Calculated properties

r2SCAN+U run on calcium magnesium manganese oxide (Ca3MgMnO6) (space group R-3c) finished: field gradient Vzz (Ca) = 1.59 ×10²¹ V/m², field gradient's asymmetry (Ca) = 0.99, quadrupole coupling size (Ca) = 1.57 MHz, highest NQR line (Ca) = 0.302 MHz, field gradient Vzz (Mg) = -1.58 ×10²¹ V/m², field gradient's asymmetry (Mg) = 0.00
r2SCAN run on intermetallic Sc2PtZn (space group P4/mmm) finished: field gradient Vzz (Sc) = 1.89 ×10²¹ V/m², field gradient's asymmetry (Sc) = 0.63, quadrupole coupling size (Sc) = 10.1 MHz, highest NQR line (Sc) = 2.07 MHz, field gradient Vzz (Zn) = -2.34 ×10²¹ V/m², field gradient's asymmetry (Zn) = 0.00
r2SCAN+U+rVV10 run on MnPaCl6 (space group P-31m) finished: field gradient Vzz (Mn) = -1.23 ×10²¹ V/m², field gradient's asymmetry (Mn) = 0.00, quadrupole coupling size (Mn) = 9.80 MHz, highest NQR line (Mn) = 2.94 MHz, field gradient Vzz (Cl) = -5.78 ×10²¹ V/m², field gradient's asymmetry (Cl) = 0.69
r2SCAN run on intermetallic TaPd2Pt (space group I-4m2) finished: field gradient Vzz (Ta) = -6.97 ×10²¹ V/m², field gradient's asymmetry (Ta) = 0.00, quadrupole coupling size (Ta) = 534 MHz, highest NQR line (Ta) = 115 MHz
r2SCAN run on La2Ni3Ga (space group Fmmm) finished: field gradient Vzz (Ga) = 7.21 ×10²¹ V/m², field gradient's asymmetry (Ga) = 0.15, quadrupole coupling size (Ga) = 29.8 MHz, highest NQR line (Ga) = 15.0 MHz
r2SCAN run on zirconium cobalt phosphide (ZrCoP) (space group Pnma) finished: field gradient Vzz (Zr) = -3.81 ×10²¹ V/m², field gradient's asymmetry (Zr) = 0.13, quadrupole coupling size (Zr) = 16.2 MHz, highest NQR line (Zr) = 4.85 MHz, field gradient Vzz (Co) = 1.95 ×10²¹ V/m², field gradient's asymmetry (Co) = 0.29
r2SCAN run on intermetallic In2GaSn3 (space group Cmmm) finished: field gradient Vzz (In) = -2.92 ×10²¹ V/m², field gradient's asymmetry (In) = 0.68, quadrupole coupling size (In) = 54.4 MHz, highest NQR line (In) = 8.72 MHz, field gradient Vzz (Ga) = -4.70 ×10²¹ V/m², field gradient's asymmetry (Ga) = 0.74
r2SCAN+rVV10 run on cesium protactinium arsenide (CsPaAs2) (space group R-3m) finished: field gradient Vzz (As) = 4.37 ×10²¹ V/m², field gradient's asymmetry (As) = 0.00, quadrupole coupling size (As) = 32.9 MHz, highest NQR line (As) = 16.4 MHz
r2SCAN run on nickel gallium boride (Ni9GaB8) (space group Cmcm) finished: field gradient Vzz (Ga) = 3.05 ×10²¹ V/m², field gradient's asymmetry (Ga) = 0.16, quadrupole coupling size (Ga) = 12.6 MHz, highest NQR line (Ga) = 6.34 MHz
r2SCAN run on intermetallic Ca2Ni15Al2 (space group R-3m) finished: field gradient Vzz (Ca) = 2.12 ×10²¹ V/m², field gradient's asymmetry (Ca) = 0.00, quadrupole coupling size (Ca) = 2.09 MHz, highest NQR line (Ca) = 0.448 MHz, field gradient Vzz (Al) = 1.35 ×10²¹ V/m², field gradient's asymmetry (Al) = 0.00
r2SCAN run on dysprosium palladium germanide (DyPd2Ge2) (space group I4/mmm) finished: field gradient Vzz (Pd) = 1.87 ×10²¹ V/m², field gradient's asymmetry (Pd) = 0.00, quadrupole coupling size (Pd) = 29.8 MHz, highest NQR line (Pd) = 8.94 MHz, field gradient Vzz (Ge) = 4.28 ×10²¹ V/m², field gradient's asymmetry (Ge) = 0.00
r2SCAN run on intermetallic Hf2MoGa (space group P4/mmm) finished: field gradient Vzz (Hf) = -13.9 ×10²¹ V/m², field gradient's asymmetry (Hf) = 0.93, quadrupole coupling size (Hf) = 1135 MHz, highest NQR line (Hf) = 220 MHz, field gradient Vzz (Mo) = -5.12 ×10²¹ V/m², field gradient's asymmetry (Mo) = 0.00
r2SCAN+rVV10 run on CuP4S3I (space group Cmce) finished: field gradient Vzz (Cu) = -1.00 ×10²¹ V/m², field gradient's asymmetry (Cu) = 0.98, quadrupole coupling size (Cu) = 5.33 MHz, highest NQR line (Cu) = 3.06 MHz, field gradient Vzz (I) = 21.9 ×10²¹ V/m², field gradient's asymmetry (I) = 0.95
r2SCAN run on NbGaAl (space group Cmcm) finished: field gradient Vzz (Nb) = -7.02 ×10²¹ V/m², field gradient's asymmetry (Nb) = 0.81, quadrupole coupling size (Nb) = 54.3 MHz, highest NQR line (Nb) = 8.56 MHz, field gradient Vzz (Ga) = 8.00 ×10²¹ V/m², field gradient's asymmetry (Ga) = 0.56
r2SCAN run on calcium ruthenium iridium silicide (Ca2RuIrSi2) (space group P-4m2) finished: field gradient Vzz (Ca) = -1.22 ×10²¹ V/m², field gradient's asymmetry (Ca) = 0.22, quadrupole coupling size (Ca) = 1.21 MHz, highest NQR line (Ca) = 0.257 MHz, field gradient's asymmetry (Ru) = 0.00
r2SCAN run on intermetallic Y4AgIn (space group P4/mmm) finished: field gradient Vzz (Ag) = -2.23 ×10²¹ V/m², field gradient's asymmetry (Ag) = 0.00, field gradient Vzz (In) = -6.96 ×10²¹ V/m², field gradient's asymmetry (In) = 0.00, quadrupole coupling size (In) = 130 MHz, highest NQR line (In) = 21.7 MHz